Simulation summary

Compound	Space group	System	Theory	Remark	Result
FeMnAs$_2$	Pmc2$_1$, #26	-	r2SCAN	-	largest atomic moment 3.17 μB; magnetisation 0.00 T; size of the spin polarisation at Fermi level 0.00 %; lead of parallel spins over the best other order -37 meV per magnetic atom
Mg2SnGeN4	Pmn21	Mg vacancy	r²SCAN with HSE06 band edges	-	zero phonon line (electron capture at charge +2) 1.62 eV; relaxation energy (electron capture at charge +2) 0.39 eV; emission peak if radiative (electron capture at charge +2) 1.23 eV; emission width at 300 K (electron capture at charge +2) 0.43 eV
NiCo$_7$Si$_{16}$	Fm-3m, #225	at 600 kelvin	r2SCAN	-	frequency below which heat is carried (50%) 112 cm-1; frequency below which heat is carried (90%) 268 cm-1
SnAu$_2$La$_2$	P4/mbm, #127	-	r2SCAN	-	unscreened plasma energy of free electrons 3.95 eV; least unscreened plasma energy over polarisations 3.34 eV; lowest plasmon 12.06 eV; plasmonic quality −ε1/ε2 at 633 nm 0.29; sunlight absorbed by an opaque piece 41 %; daylight through a 10 nm film 26 %
film of hexagonal Cd (0001) on tetragonal ZrO$_2$ (001)	-	-	r²SCAN+rVV10	this method failed a lab check: work of separation	work of separation 0.49 J/m²
Ti5Si2Te	I4/mcm	-	r2SCAN	metallic, and in good metals electrons carry most of the heat	bulk over shear modulus 1.45; longitudinal sound speed 7.07 km/s; transverse sound speed 4.23 km/s; mean sound speed 4.68 km/s; Debye temperature 550 K; minimum lattice thermal conductivity 1.3 W/(m K)
BiMnO$_5$P	P2$_1$/c, #14	-	r²SCAN+U	-	rms displacement along one axis at 0 K (Bi) 0.032 Å; rms displacement along one axis at 0 K (Mn) 0.044 Å; rms displacement along one axis at 0 K (P) 0.041 Å; rms displacement along one axis at 0 K (O) 0.061 Å
In$_3$Hf$_5$	P4/mmm, #123	-	r2SCAN	-	nearest neighbours (Hf–Hf) 3.08 Å; nearest neighbours (Hf–In) 3.11 Å; nearest neighbours (In–In) 3.11 Å